Calculated properties

revTPSS predicts that CuSO4 in Pnma (remark: in its own antiferromagnetic order) has a magnetic moment of 0.00 μB per formula unit.